Simulation summary

Compound  Space group  Method  Result
Ba2P2O7  P1  DFT-r2SCAN  C11 73.8 GPa; C12 53.2 GPa; C13 34.0 GPa; C22 104 GPa; C23 44.8 GPa; C33 130 GPa
trigonal CaCrTeO6  P-31c, No. 163  DFT-r2SCAN  C11 258 GPa; C12 121 GPa; C13 59.0 GPa; C33 124 GPa; C44 46.3 GPa; C15 16.3 GPa
PdNb4S8  P63/mmc  DFT-r2SCAN  C11 194 GPa; C12 74.3 GPa; C13 31.1 GPa; C33 111 GPa; C44 20.9 GPa
Sr2Ca6RhAu  Fm-3m  DFT-r2SCAN  C11 50.8 GPa; C12 13.4 GPa; C44 11.3 GPa